At the r2SCAN level, HoYAc2O6 [P2_1/c] shows a hole mass (at 2° from a) of 2.4 m_e, a hole mass (along b) of 4.3 m_e and a hole mass (at 2° from the normal to the ab plane) of 4.8 m_e.
According to r2SCAN, Co3In [P4/nmm] (remark: the magnetic order is undecided) has a largest atomic moment of 1.96 μB, a magnetisation of 1.07 T, a size of the spin polarisation at Fermi level of 45 % and a lead of parallel spins over the best other order of 0.0 meV per magnetic atom.
According to r2SCAN, La8MgZn2 [C2/m] has a mean Bader basin volume (La) of 32.7 Å³, a mean Bader basin volume (Mg) of 33.0 Å³ and a mean Bader basin volume (Zn) of 30.7 Å³.
According to r2SCAN with HSE06's shift, amorphous Si87Al13 oxynitride with 76% N (remark: a learned potential made the glass) has a computed Tauc gap of 4.705 eV and a refractive index at 633 nm of 1.934.
According to r2SCAN, the (001) surface plane of Zr3Cu4Si4 [Immm] (Zr termination above 2 Cu) has a work function of 3.66 eV.
At the r2SCAN level, ordered ScHf0.25Zr0.75N2 [R-3m] shows a resistivity times mean free path along worst axis of 11.8 ×10⁻¹⁶ Ω m².
At the r2SCAN+rVV10 level, NbSe2 (niobium diselenide) [P6_3/mmc] shows a bulk modulus of 44 GPa.
At the r2SCAN level, KBa2Os3O12 [R-3m] shows a net magnetic moment of 0.06 μB per atom.
At the r2SCAN level, the (001) surface of Cr5Si [Cmmm] shows a surface energy of 2.25 J/m².
According to r2SCAN+U, Ba5Mn3O12Cl apatite has an other spins edge below the valence band top of 0.03 eV and an other spins edge above the conduction band bottom of 0.05 eV.
At the HSE06 level, Cr on Sc's site in Au3ScO6 [P-1] shows a transition level above valence band (+1/0) of 0.33 eV and a transition level below conduction band (+1/0) of 2.21 eV.
According to DD-r2SCANH with spin-orbit coupling, Cs5Ga3Se7 [C2/m] has an excess of the least direct gap over the band gap by DD-r2SCANH of 0.02 eV.
According to HSE06, C8H13N3O5 [P21] has a computed least direct gap of 6.18 eV and a computed band gap with spin-orbit coupling of 6.14 eV.
At the r2SCAN+rVV10 level, YGa2(10-11) (P6/mmm) on a LaSF(001) (P4/nmm) substrate shows a shortest distance across of 2.53 Å and an interface dipole of -0.31 eV.
At the r2SCAN level, CsH2ClF8 [P-1] shows an energy above hull of 46 meV/atom, a cohesive energy of 2.53 eV/atom and a density of 2.80 g/cm³.
At the r2SCAN level, the (10-10) surface of La2In [P-6m2] (ending in 2 La over LaIn) shows a work function of 2.83 eV.